First-principles data

## Ti-Ta-Cr-Rh compound TiTaCrRh (F-43m, No. 216)
DFT-r2SCAN results
Drude plasma energy ħΩ_p: 2.93 eV
Fermi-surface rms average of vF: 4.15 ×10⁵ m/s
figure of merit ρ0λ: 26.0 ×10⁻¹⁶ Ω m²

## HfSnSe4 (hafnium tin selenide) (P2/m, No. 10)
r2SCAN+rVV10 results
Drude plasma energy ħΩ_p: 0.95 eV
Fermi-surface rms average of vF: 2.73 ×10⁵ m/s
figure of merit ρ0λ: 169 ×10⁻¹⁶ Ω m²
ħω_p,min: 0.81 eV
largest principal value of ωp: 1.05 eV
ρ × λ (best axis): 130 ×10⁻¹⁶ Ω m²

## SrCu6P2 (strontium copper phosphide) (P4/mmm, No. 123)
DFT-r2SCAN results
Drude plasma energy ħΩ_p: 4.91 eV
Fermi-surface rms average of vF: 7.62 ×10⁵ m/s
figure of merit ρ0λ: 16.4 ×10⁻¹⁶ Ω m²
ħω_p,min: 4.33 eV
largest principal value of ωp: 5.18 eV
ρ × λ (best axis): 14.7 ×10⁻¹⁶ Ω m²

## Y-Ir-Sn compound Y3IrSn (Cmcm, No. 63)
DFT-r2SCAN results
Drude plasma energy ħΩ_p: 2.68 eV
Fermi-surface rms average of vF: 3.01 ×10⁵ m/s
figure of merit ρ0λ: 22.5 ×10⁻¹⁶ Ω m²
ħω_p,min: 2.55 eV
largest principal value of ωp: 2.91 eV
ρ × λ (best axis): 19.4 ×10⁻¹⁶ Ω m²

## TiPd2 (I4/mmm)
DFT-r2SCAN results
Drude plasma energy ħΩ_p: 4.48 eV
Fermi-surface rms average of vF: 4.27 ×10⁵ m/s
figure of merit ρ0λ: 11.6 ×10⁻¹⁶ Ω m²
ħω_p,min: 3.23 eV
largest principal value of ωp: 4.98 eV
ρ × λ (best axis): 9.39 ×10⁻¹⁶ Ω m²

## Pb6Se5 (lead selenide) (C2/m, No. 12)
r2SCAN+rVV10 results
Drude plasma energy ħΩ_p: 1.21 eV
Fermi-surface rms average of vF: 4.65 ×10⁵ m/s
figure of merit ρ0λ: 166 ×10⁻¹⁶ Ω m²
ħω_p,min: 1.16 eV
largest principal value of ωp: 1.28 eV
ρ × λ (best axis): 155 ×10⁻¹⁶ Ω m²

## Na5Os3O12 (P31m)
DFT-r2SCAN results
Drude plasma energy ħΩ_p: 1.65 eV
Fermi-surface rms average of vF: 2.66 ×10⁵ m/s
figure of merit ρ0λ: 50.0 ×10⁻¹⁶ Ω m²
ħω_p,min: 0.16 eV
largest principal value of ωp: 2.84 eV
ρ × λ (best axis): 16.8 ×10⁻¹⁶ Ω m²

## NiIr3Ge4 (nickel iridium germanide) (Pm, No. 6)
DFT-r2SCAN results
Drude plasma energy ħΩ_p: 3.70 eV
Fermi-surface rms average of vF: 5.18 ×10⁵ m/s
figure of merit ρ0λ: 20.3 ×10⁻¹⁶ Ω m²
ħω_p,min: 1.97 eV
largest principal value of ωp: 5.42 eV
ρ × λ (best axis): 10.3 ×10⁻¹⁶ Ω m²

## Zn-Ga-Sn compound Zn2Ga6Sn (P4/mmm, No. 123)
DFT-r2SCAN results
Drude plasma energy ħΩ_p: 9.47 eV
Fermi-surface rms average of vF: 13.4 ×10⁵ m/s
figure of merit ρ0λ: 7.65 ×10⁻¹⁶ Ω m²
ħω_p,min: 8.14 eV
largest principal value of ωp: 10.07 eV
ρ × λ (best axis): 6.79 ×10⁻¹⁶ Ω m²

## Tl3CuTe2Se6 (C2/m, No. 12)
r2SCAN+rVV10 results
Drude plasma energy ħΩ_p: 0.79 eV
Fermi-surface rms average of vF: 3.33 ×10⁵ m/s
figure of merit ρ0λ: 287 ×10⁻¹⁶ Ω m²
ħω_p,min: 0.69 eV
largest principal value of ωp: 0.88 eV
ρ × λ (best axis): 234 ×10⁻¹⁶ Ω m²

## La3Ir2Pd2Ge4 (lanthanum iridium palladium germanide) (Immm, No. 71)
DFT-r2SCAN results
Drude plasma energy ħΩ_p: 2.76 eV
Fermi-surface rms average of vF: 3.26 ×10⁵ m/s
figure of merit ρ0λ: 23.1 ×10⁻¹⁶ Ω m²
ħω_p,min: 2.28 eV
largest principal value of ωp: 3.30 eV
ρ × λ (best axis): 15.6 ×10⁻¹⁶ Ω m²

## BaNi2Ge (barium nickel germanide) (R-3m, No. 166)
DFT-r2SCAN results
Drude plasma energy ħΩ_p: 4.98 eV
Fermi-surface rms average of vF: 5.38 ×10⁵ m/s
figure of merit ρ0λ: 11.5 ×10⁻¹⁶ Ω m²
ħω_p,min: 1.69 eV
largest principal value of ωp: 5.98 eV
ρ × λ (best axis): 8.10 ×10⁻¹⁶ Ω m²

## Y-Ti-Pt compound Y2TiPt9 (P4/mmm, No. 123)
DFT-r2SCAN results
Drude plasma energy ħΩ_p: 3.69 eV
Fermi-surface rms average of vF: 3.99 ×10⁵ m/s
figure of merit ρ0λ: 16.9 ×10⁻¹⁶ Ω m²
ħω_p,min: 3.37 eV
largest principal value of ωp: 3.84 eV
ρ × λ (best axis): 15.5 ×10⁻¹⁶ Ω m²

## Sr-Pt-Ag compound Sr3Pt7Ag2 (R-3m, No. 166)
DFT-r2SCAN results
Drude plasma energy ħΩ_p: 3.34 eV
Fermi-surface rms average of vF: 4.07 ×10⁵ m/s
figure of merit ρ0λ: 19.6 ×10⁻¹⁶ Ω m²
ħω_p,min: 2.56 eV
largest principal value of ωp: 3.67 eV
ρ × λ (best axis): 17.3 ×10⁻¹⁶ Ω m²

## V-Fe-Ru compound V6Fe5Ru (Immm, No. 71)
DFT-r2SCAN results
Drude plasma energy ħΩ_p: 3.83 eV
Fermi-surface rms average of vF: 2.71 ×10⁵ m/s
figure of merit ρ0λ: 9.79 ×10⁻¹⁶ Ω m²
ħω_p,min: 3.38 eV
largest principal value of ωp: 4.20 eV
ρ × λ (best axis): 8.22 ×10⁻¹⁶ Ω m²

## Ba-Sr-Zn-Ga compound BaSr2Zn2Ga2 (R-3m, No. 166)
r2SCAN+rVV10 results
Drude plasma energy ħΩ_p: 3.03 eV
Fermi-surface rms average of vF: 4.16 ×10⁵ m/s
figure of merit ρ0λ: 26.8 ×10⁻¹⁶ Ω m²
ħω_p,min: 2.02 eV
largest principal value of ωp: 3.43 eV
ρ × λ (best axis): 22.1 ×10⁻¹⁶ Ω m²

## MgNi2In2 (P-3m1)
DFT-r2SCAN results
Drude plasma energy ħΩ_p: 5.65 eV
Fermi-surface rms average of vF: 7.08 ×10⁵ m/s
figure of merit ρ0λ: 11.0 ×10⁻¹⁶ Ω m²
ħω_p,min: 5.62 eV
largest principal value of ωp: 5.72 eV
ρ × λ (best axis): 11.0 ×10⁻¹⁶ Ω m²

## Mg-Pt-In compound Mg5Pt4In (P4/mmm, No. 123)
DFT-r2SCAN results
Drude plasma energy ħΩ_p: 6.37 eV
Fermi-surface rms average of vF: 11.0 ×10⁵ m/s
figure of merit ρ0λ: 14.1 ×10⁻¹⁶ Ω m²
ħω_p,min: 6.18 eV
largest principal value of ωp: 6.46 eV
ρ × λ (best axis): 14.1 ×10⁻¹⁶ Ω m²

## Ca-Y-Cu-Zn compound CaYCuZn (F-43m, No. 216)
DFT-r2SCAN results
Drude plasma energy ħΩ_p: 4.77 eV
Fermi-surface rms average of vF: 5.58 ×10⁵ m/s
figure of merit ρ0λ: 12.9 ×10⁻¹⁶ Ω m²

## CeAl2 (Fd-3m)
DFT-r2SCAN results
Drude plasma energy ħΩ_p: 3.31 eV
Fermi-surface rms average of vF: 2.97 ×10⁵ m/s
figure of merit ρ0λ: 16.5 ×10⁻¹⁶ Ω m²
degree of spin polarization of the current: -34 %

## MnVTe4 (manganese vanadium telluride) (P2/m, No. 10)
r2SCAN+rVV10 results
Drude plasma energy ħΩ_p: 2.75 eV
Fermi-surface rms average of vF: 4.85 ×10⁵ m/s
figure of merit ρ0λ: 34.3 ×10⁻¹⁶ Ω m²
ħω_p,min: 2.21 eV
largest principal value of ωp: 3.20 eV
ρ × λ (best axis): 25.0 ×10⁻¹⁶ Ω m²

## TaNbGe2As2 (P4mm)
DFT-r2SCAN results
Drude plasma energy ħΩ_p: 2.46 eV
Fermi-surface rms average of vF: 3.59 ×10⁵ m/s
figure of merit ρ0λ: 32.8 ×10⁻¹⁶ Ω m²
ħω_p,min: 2.21 eV
largest principal value of ωp: 2.57 eV
ρ × λ (best axis): 28.9 ×10⁻¹⁶ Ω m²

## Ca3Pd3Zn (Cmcm)
DFT-r2SCAN results
Drude plasma energy ħΩ_p: 3.73 eV
Fermi-surface rms average of vF: 5.78 ×10⁵ m/s
figure of merit ρ0λ: 21.4 ×10⁻¹⁶ Ω m²
ħω_p,min: 3.37 eV
largest principal value of ωp: 4.22 eV
ρ × λ (best axis): 17.8 ×10⁻¹⁶ Ω m²

## La-Ni-Rh-Sn compound La2NiRhSn4 (Amm2, No. 38)
DFT-r2SCAN results
Drude plasma energy ħΩ_p: 3.94 eV
Fermi-surface rms average of vF: 5.55 ×10⁵ m/s
figure of merit ρ0λ: 18.6 ×10⁻¹⁶ Ω m²
ħω_p,min: 2.61 eV
largest principal value of ωp: 4.55 eV
ρ × λ (best axis): 13.3 ×10⁻¹⁶ Ω m²

## Sc5PTe4 (R-3m)
DFT-r2SCAN results
Drude plasma energy ħΩ_p: 3.03 eV
Fermi-surface rms average of vF: 3.70 ×10⁵ m/s
figure of merit ρ0λ: 22.1 ×10⁻¹⁶ Ω m²
ħω_p,min: 2.34 eV
largest principal value of ωp: 3.33 eV
ρ × λ (best axis): 19.0 ×10⁻¹⁶ Ω m²

## CaNiPdAs2 (calcium nickel palladium arsenide) (I-4m2, No. 119)
DFT-r2SCAN results
Drude plasma energy ħΩ_p: 4.61 eV
Fermi-surface rms average of vF: 6.00 ×10⁵ m/s
figure of merit ρ0λ: 14.1 ×10⁻¹⁶ Ω m²
ħω_p,min: 4.17 eV
largest principal value of ωp: 5.37 eV
ρ × λ (best axis): 11.0 ×10⁻¹⁶ Ω m²

## Re-Co-Pd compound Re6CoPd (P-6m2, No. 187)
DFT-r2SCAN results
Drude plasma energy ħΩ_p: 4.64 eV
Fermi-surface rms average of vF: 4.72 ×10⁵ m/s
figure of merit ρ0λ: 12.3 ×10⁻¹⁶ Ω m²
ħω_p,min: 4.38 eV
largest principal value of ωp: 5.13 eV
ρ × λ (best axis): 10.0 ×10⁻¹⁶ Ω m²

## Zr-Ta-Ru compound ZrTa4Ru5 (P4/mmm, No. 123)
DFT-r2SCAN results
Drude plasma energy ħΩ_p: 4.31 eV
Fermi-surface rms average of vF: 4.05 ×10⁵ m/s
figure of merit ρ0λ: 12.3 ×10⁻¹⁶ Ω m²
ħω_p,min: 3.23 eV
largest principal value of ωp: 4.76 eV
ρ × λ (best axis): 10.5 ×10⁻¹⁶ Ω m²

## CaSb2P (P4mm, No. 99)
r2SCAN+rVV10 results
Drude plasma energy ħΩ_p: 4.77 eV
Fermi-surface rms average of vF: 8.28 ×10⁵ m/s
figure of merit ρ0λ: 21.0 ×10⁻¹⁶ Ω m²
ħω_p,min: 1.31 eV
largest principal value of ωp: 5.76 eV
ρ × λ (best axis): 14.7 ×10⁻¹⁶ Ω m²

## Ti-Ni-Pd compound TiNi2Pd3 (Cmmm, No. 65)
DFT-r2SCAN results
Drude plasma energy ħΩ_p: 3.90 eV
Fermi-surface rms average of vF: 3.18 ×10⁵ m/s
figure of merit ρ0λ: 12.3 ×10⁻¹⁶ Ω m²
ħω_p,min: 3.13 eV
largest principal value of ωp: 4.37 eV
ρ × λ (best axis): 9.52 ×10⁻¹⁶ Ω m²

## Zr3FeSi3 (C2/m)
DFT-r2SCAN results
Drude plasma energy ħΩ_p: 1.68 eV
Fermi-surface rms average of vF: 2.08 ×10⁵ m/s
figure of merit ρ0λ: 39.6 ×10⁻¹⁶ Ω m²
ħω_p,min: 1.63 eV
largest principal value of ωp: 1.77 eV
ρ × λ (best axis): 36.3 ×10⁻¹⁶ Ω m²

## BaPtIn2 (Cmcm)
DFT-r2SCAN results
Drude plasma energy ħΩ_p: 3.73 eV
Fermi-surface rms average of vF: 5.94 ×10⁵ m/s
figure of merit ρ0λ: 22.1 ×10⁻¹⁶ Ω m²
ħω_p,min: 3.53 eV
largest principal value of ωp: 3.95 eV
ρ × λ (best axis): 20.3 ×10⁻¹⁶ Ω m²